r2SCAN+rVV10 predicts that the (101) surface of Bi2In4S9 (P21/m) (ending in Bi over S) has an E_CBM − ESS (lowest unoccupied surface state) of 1.14 eV and an azimuthally averaged tensile surface stress of 0.2 N/m.